DFT results

compound	symmetry	system	method	remark	result	measured
CdHgS2	I-42d	(100) in-plane biaxial strain of +1.5%	DFT-PBEsol	doubtful: the gap is so narrow that the bands may be crossed or inverted	theoretical bandgap energy 0.13 eV	-
non-crystalline HfO2-Al2O3-TiO2 (24.2 mol% Al2O3 and 9.9 mol% TiO2, balance HfO2)	-	-	r2SCAN+rVV10	a learned potential made the glass	Cahill-Pohl lower limit to the thermal conductivity at 300 K 1.1 W/m-K; high-T Cahill-Watson-Pohl minimum thermal conductivity 1.2 W/m-K; longitudinal elastic wave speed 5.52 km s⁻¹; transverse sound speed cT 2.90 km s⁻¹	-
LiNbWO6	R3	-	r2SCAN, of the electrons alone, at long wavelengths	-	birefringence 0.067; real part of the refractive index 2.269	-
Mg2AuGa3	Pmm2	-	DFT-r2SCAN	-	imaginary dielectric function ε2 (interband only) at 3 eV 14; imaginary dielectric function ε2 (interband only) at 5 eV 3.6	-
beta-La2WO6	P212121	-	DFT-r2SCAN	signs depend on the cell's orientation	e14 component of the piezoelectric stress tensor -0.38 C/m2; e25 component of the piezoelectric stress tensor -0.55 C/m2; e36 component of the piezoelectric stress tensor 0.39 C/m2	-
InB3P3As	Cm	+0.5% biaxial strain in the (001) plane	DFT-HSE06	-	theoretical smallest direct gap 0.931 eV	-
SrMgGe(1 0 0) surface	Pnma	top layer Sr, then Mg	DFT-r2SCAN	-	change in distance of the outermost Sr atoms from the slab midplane on relaxation -0.20 Å	-
CuHgO2	C2/m	start: HSE06	spin-polarised G₀W₀@HSE06	-	E(lowest unoccupied d) − E_CBM (G₀W₀/HSE06) 0.77 eV	-
K3Ta3Si2O13	P-62m	-	DFT-r2SCAN	-	electron mass m* in the basal (ab) plane 12 m_0; me*[001] 0.42 m_0	-
CaAu4Cd2	I4/mmm	-	DFT-r2SCAN	-	total DOS at the Fermi energy calculated with SOC 0.28 per eV per atom	-
SeO3	P-421c	-	TPSSh	-	theoretical smallest direct gap 3.806 eV; median optical excitation energy 9.054 eV	-
Cr2GaGe	P4/nmm	-	DFT-r2SCAN	-	theoretical bandgap energy 0.00 eV	-
Ta2C	P-31m	-	DFT-r2SCAN	-	imaginary dielectric function ε2 (interband only) at 3 eV 16; imaginary dielectric function ε2 (interband only) at 5 eV 11	-
AgZnPO4	I-4	(100) surface, 10.2 Å film	HSEsol	doubtful: it includes the strain energy of another functional's geometry	γ_surf 0.58 J m-2	-
aragonite CaCO3	Pnma	-	r2SCAN shifted to the HSE06 gap	-	static refractive index n(0) 1.67; optical permittivity ε_opt 2.77; n at 589 nm 1.68; long-wavelength birefringence 0.175; birefringence Δn at 589 nm 0.183; Abbe number 67	refractive index = 1.63 (aragonite, at 589 nm, mean of principal indices), size of the birefringence = 0.156 (aragonite, at 589 nm); CaCO3 (calcite, R-3c): electronic permittivity = 2.182 (along c, extrapolated from visible refractive index, refractive index dispersion)
SiSeBr	P2/m	-	r2SCAN+rVV10 shifted to the HSE06 gap	-	n(589 nm) at 4° from c 2.12; index of refraction at 589 nm approximately perpendicular to the bc-plane 2.31; refractive index for 589 nm light polarised parallel to the b-axis 2.42	-